First-principles data

We ran r2SCAN+rVV10 on monoclinic AgBr2 in C2/m, No. 12 and found that its 400–700 nm absorption cross section per volume of a sphere in water in the small-particle limit is 33 μm²/μm³ and its 700–1350 nm absorption cross section per volume of a sphere in water in the small-particle limit is 8.2 μm²/μm³.

We ran HSE06+BSE on fluorite CaF2 and found that its lowest direct exciton binding energy is 1.412 eV, its excitation energy of the lowest-lying bright excitonic state is 8.284 eV and its refractive index n at 589 nm with electron-hole interaction is 1.577. Measurements on CaF2 (Fm-3m) find an exciton binding energy of 1 eV (single crystal, from exciton peak to conduction band bottom, spectra accuracy about 0.6 eV, X-ray emission/quantum yield spectra) and a refractive index of 1.4 (approximate).

We ran r2SCAN on tetragonal Ni9In2Sn in P4/mmm, No. 123 and found that its (ρλ)_max (worst transport axis) is 15.9 ×10⁻¹⁶ Ω m² and its spin polarisation of the current is 16 %.

We ran r2SCAN+U on double perovskite La2CoFeO6 in R-3, No. 148 and found that its average second-order on-site IFC of La atoms is 172 N/m, its average second-order on-site IFC of Co atoms is 423 N/m, its average second-order on-site IFC of Fe atoms is 266 N/m and its average second-order on-site IFC of O atoms is 172 N/m.

When Y2Pt2Ga in Immm is calculated with r2SCAN, the elastic stiffness constant C44 is 21.6 GPa, the elastic stiffness constant C55 is 30.6 GPa and the elastic stiffness constant C66 is 52.0 GPa.

When monoclinic Sn5Se6 in C2/m, No. 12 is calculated with rev-vdW-DF2, the compression modulus is 35 GPa.

When orthorhombic FePt2B in Pnma, No. 62 (cell parameters taken from FeCo2B) is calculated with PBEsol, the ⟨d_NN⟩ is 1.978 Å and the average distance from the Pt site to its 2 nearest neighbors is 2.086 Å.

When cubic Sc2Ir6P in Fm-3m, No. 225 is calculated with r2SCAN, the interband part of Im ε(ω) at a photon energy of 3 eV is 20 and the interband part of Im ε(ω) at a photon energy of 5 eV is 10.

When Pm-3n V3Ge(100) on P21/m TiS3(001) is calculated with r2SCAN+rVV10, the smallest cross-interface atomic separation is 2.25 Å and the interface dipole is -1.08 eV.

When monoclinic PaCl5 in C2/c, No. 15 is calculated with r2SCAN+rVV10, the largest phonon frequency in the Brillouin zone is 383 cm-1, the highest LO phonon frequency at Γ is 382 cm-1, the ⟨ω_ph⟩ is 158 cm-1, the Debye temperature from the mean lattice vibrational frequency is 302 K, the widest gap in the phonon density of states is 53 cm-1 and the zero-point vibrational energy is 29.3 meV atom⁻¹.

When trigonal In2Al6As7Bi in P3m1, No. 156 is calculated with PET-OMat-S (machine-learned potential), the second-order elastic constant C44 is 24.35 GPa, the Poisson's ratio from the Hill-averaged bulk and shear moduli is 0.287, the v_L (polycrystal) is 4.591 km s⁻¹, the S-wave velocity of the polycrystalline material is 2.510 km s⁻¹ and the Θ_D (elastic) is 281.6 K.

We ran r2SCAN+rVV10 on Y2Sc4Te9 in P-3c1 and found that its calculated E_g (direct) is 0.91 eV and its calculated band gap including spin-orbit coupling is 0.66 eV.

We ran r2SCAN + SOC on monoclinic Cu2CdSiTeS3 in Cm, No. 8 (remark: The undoped crystal's own electrons and holes change the coefficient by 10 μV/K or more up to 10¹⁸ per cm³ at 900 K, and the second set's often at heavier doping and lower temperature too. Those values hang on the gap, and on giving electrons and holes the same relaxation time. r2SCAN usually makes a gap too narrow. HSE06 gives these bands a gap of 1.70 eV) and found that its undoped Seebeck coefficient at 600 K is -521 uV/K and its undoped Seebeck coefficient at 900 K is -363 uV/K.

When orthorhombic Mg3Rh13 in Amm2, No. 38 is calculated with r2SCAN, the number of electrons in occupied 4d states per Rh atom is 8.3 and the occupied Rh 4d band center relative to the Fermi level is -2.88 eV.

We ran PBEsol on trigonal CuIrTe2(10-13) in P-3m1, No. 164 and found that its work function φ is 4.57 eV.

We ran PBEsol+DMFT on rhombohedral BaTiP2 in R-3m, No. 166 and found that its largest long-lived d-shell local moment in the paramagnetic state is 0.031 Bohr magnetons, its largest equal-time local magnetic moment of any d shell is 1.474 Bohr magnetons and its quasiparticle mass enhancement is 1.056.

When monoclinic C8H9NO6 in Pc, No. 7 is calculated with r2SCAN + SOC, the magnitude of the valence-band spin splitting is 0.00 meV and the SOC-induced conduction-band spin splitting is 0.00 meV.

We ran r2SCAN on monoclinic Au6Sn2Bi in C2/c, No. 15 and found that its volume per atom is 22.1 Å³/atom.

We ran r2SCAN+U on cubic NiRhF6 in Fm-3m, No. 225 and found that its volume per atom is 14.8 Å³/atom.

When orthorhombic Zn3Hf2O7 in Cmc21, No. 36 is calculated with r2SCAN, the ΔE_f is -2.62 eV atom⁻¹.

We ran r2SCAN+U on orthorhombic Ba3SrCo4O12 in Pmm2, No. 25 (remark: has imaginary modes; without LO-TO splitting) and found that its maximum zone-center phonon frequency (no LO-TO splitting) is 667 cm-1.

When monoclinic Au2SbSe in Cm, No. 8 is calculated with r2SCAN, the elastic stiffness constant C44 is 34.3 GPa, the elastic stiffness constant C55 is 20.3 GPa, the elastic stiffness constant C66 is 7.1 GPa, the elastic stiffness constant C15 is -1.0 GPa, the elastic stiffness constant C25 is 17.3 GPa and the elastic stiffness constant C35 is 6.6 GPa.

When triclinic BaTmCo4O7 in P1, No. 1 is calculated with r2SCAN+U, the m_e* is 13.00 m_e.

When tetragonal BaAu2Ge2 in P4/nmm, No. 129 is calculated with r2SCAN, the 400–700 nm absorption cross section per volume of a sphere in water in the small-particle limit is 21 μm²/μm³ and the 700–1350 nm absorption cross section per volume of a sphere in water in the small-particle limit is 6.8 μm²/μm³.